DFT results

crystal & symmetry & case & method & remark & result \\
\hline
strontium nitride fluoride & Fd-3m & H interstitial defect (H_i) & DD-RSH-CAM & - & (+1/−1) defect level above the top of the valence band 2.04 eV; (+1/−1) defect level below the bottom of the conduction band 1.26 eV \\
gallium nitride & - & Si-Sn pair (SiGa–SnGa) & HSE & at or just beyond a band edge in HSE06 & (+2/0) defect level above the top of the valence band 3.21 eV; (+2/0) defect level below the bottom of the conduction band -0.01 eV \\
CdZnSe2 & P3m1 & Zn-site Cr (CrZn) & HSE & - & (+1/0) defect level above the top of the valence band 0.21 eV; (+1/0) defect level below the bottom of the conduction band 1.55 eV \\
Au3SnP7 & P21/m & P-site S (SP), 4f site at (0.28, 0.09, 0.2) & r2SCAN with HSE06 band edges & - & (+1/0) defect level above the top of the valence band 0.46 eV; (+1/0) defect level below the bottom of the conduction band 0.01 eV \\
forsterite (magnesium orthosilicate) & - & Si interstitial (Si_i) & r2SCAN with HSE06 band edges & further charges may be stable & (+1/0) defect level above the top of the valence band 5.00 eV; (+1/0) defect level below the bottom of the conduction band 1.70 eV \\
silver orthoborate & R-3c & Ag-site Ni (NiAg) & DD-RSH-CAM & further charges may be stable & (+1/0) defect level above the top of the valence band 2.64 eV; (+1/0) defect level below the bottom of the conduction band 0.29 eV \\
gallium arsenide & - & S-Se pair (SAs–SeAs) & HSE & the host may rearrange around S_As–Se_As(0) & (+2/0) defect level above the top of the valence band 1.18 eV; (+2/0) defect level below the bottom of the conduction band 0.17 eV \\
RuPS & P21/c & interstitial H & DD-RSH-CAM & - & (+1/0) defect level above the top of the valence band 0.70 eV; (+1/0) defect level below the bottom of the conduction band 0.34 eV; (0/−1) defect level above the top of the valence band 0.89 eV; (0/−1) defect level below the bottom of the conduction band 0.15 eV \\
4H-silicon carbide & - & Be-N pair (BeSi–NC) & r²SCAN & - & (0/−1) defect level above the top of the valence band 0.21 eV \\
stannite Cu2BeSnS4 & - & Cu on the Sn site (CuSn) & DD-RSH-CAM & further charges may be stable & (0/−1) defect level above the top of the valence band 0.83 eV; (0/−1) defect level below the bottom of the conduction band 0.70 eV; (−1/−2) defect level above the top of the valence band 1.10 eV; (−1/−2) defect level below the bottom of the conduction band 0.44 eV \\
monoclinic hafnium oxide & P21/c & Sn-H pair (Sn_Hf–H_i) & PBE0 & - & (+1/−1) defect level above the top of the valence band 4.42 eV; (−1/−3) defect level above the top of the valence band 5.06 eV \\
CuBO2 & I-42d & H interstitial defect (H_i) & HSE & - & (+1/0) defect level above the top of the valence band 1.66 eV; (+1/0) defect level below the bottom of the conduction band 1.24 eV; (0/−1) defect level above the top of the valence band 1.96 eV; (0/−1) defect level below the bottom of the conduction band 0.94 eV \\
K3AlP2 & P-1 & H interstitial defect (H_i) & r2SCAN+rVV10 with HSE06 band edges & further charges may be stable & (+1/−1) defect level above the top of the valence band 0.54 eV; (+1/−1) defect level below the bottom of the conduction band 0.87 eV \\
KNdS2 & R-3m & K on the Nd site (KNd) & DD-RSH-CAM & 4f levels left out & (0/−2) defect level above the top of the valence band 1.15 eV; (0/−2) defect level below the bottom of the conduction band 2.71 eV \\
Ba2BiO4 & P1 & O-site F (FO), 1a (0.63, 0.63, 0.18) & r2SCAN with HSE06 band edges & further charges may be stable & (+1/−1) defect level above the top of the valence band 0.62 eV \\
Ba2TeSe2 & I4/mmm & H interstitial defect (H_i) & HSE & further charges may be stable & (+1/−1) defect level above the top of the valence band 1.33 eV; (+1/−1) defect level below the bottom of the conduction band 0.64 eV \\